| formula | space group | case | theory | remark | result |
|---|---|---|---|---|---|
| AuV₂Ta₂C₃ | P6₃/mmc, hexagonal | - | r²SCAN | - | volume 11.9 Å³/atom |
| InB₄NSb₄ | R3m, rhombohedral | - | PET-MAD-S 1.6 (machine-learned potential) | - | formation energy 0.19 eV/atom |
| MnN₂Se₂ | P-3m1, trigonal | -3% biaxial strain in the (0001) plane | r²SCAN+rVV10 | - | strain normal to the (0001) plane 1.338 % |
| Ca2TiNbN4 | P2/m | - | r²SCAN | - | reflectance (450 nm) 33 %; reflectance (550 nm) 31 %; reflectance (633 nm) 24 %; reflectance (650 nm) 23 % |
| amorphous Hf54Mg38Sr8 oxynitride with 6% N | - | - | r²SCAN+rVV10 | a learned potential made the glass | harmonic heat capacity (100 K) 0.141 J/(g K); harmonic heat capacity (150 K) 0.215 J/(g K); harmonic heat capacity (200 K) 0.273 J/(g K); harmonic heat capacity (250 K) 0.316 J/(g K); harmonic heat capacity (300 K) 0.348 J/(g K); harmonic heat capacity (400 K) 0.387 J/(g K) |
| Y3Ir4Ge13 | Pm-3n | - | r²SCAN | - | field gradient Vzz (Y) 7.12 ×10²¹ V/m²; field gradient's asymmetry (Y) 0.00 |
| Mg₃K₂RbH₉ | R-3m, rhombohedral | - | r²SCAN | - | theoretical least direct gap 4.03 eV |
| cubic Au (100)/orthorhombic PbCl₂ (100) stack, fit 3 | - | - | r²SCAN+rVV10 | this method failed a lab check: work of separation | work of separation 0.427 J/m² |
| CuLa₃SiS₇ | P6₃, hexagonal | Cu(La) defect | HSE06 | further charges may be stable | transition level above valence band (-1/-2) 0.86 eV; transition level below conduction band (-1/-2) 1.82 eV |
| GaAgI₄ | I-4, tetragonal | - | HSE06 | - | theoretical band gap 3.45 eV |
| Mg₄SrSi₂ | P4₂/mnm, tetragonal | - | r²SCAN | - | mean Bader basin volume (Sr) 20.5 Å³; mean Bader basin volume (Mg) 9.2 Å³; mean Bader basin volume (Si) 47.6 Å³ |
| VFeF₆ | R-3, rhombohedral | - | r²SCAN+U | - | volume 12.5 Å³/atom |
| Ba2Zn3InGe4 | P-4m2 | - | r²SCAN | - | electrons per atom (filled shells, Ba 5p) 6.0; band centre from the Fermi level (filled shells, Ba 5p) -13.79 eV; electrons per atom (filled shells, Zn 3d) 10; band centre from the Fermi level (filled shells, Zn 3d) -7.59 eV; electrons per atom (filled shells, In 5s) 1.2; band centre from the Fermi level (filled shells, In 5s) -6.36 eV |
| Bi₂Te₂O₇ | C2/m, monoclinic | -2% uniaxial strain along [100] | r²SCAN | - | energy relative to the unstrained cell 1.987 meV/atom; uniaxial stress, positive in tension -1.807 GPa |
| HgNa₄P₂ | R-3m, rhombohedral | V(P) defect | r²SCAN+rVV10 with HSE06 band edges | - | transition level above valence band (+1/0) 1.25 eV; transition level below conduction band (+1/0) 0.33 eV |
| SrLa5As6 | C2/m | - | r²SCAN+rVV10 | - | states at the Fermi level 0.57 per eV per atom |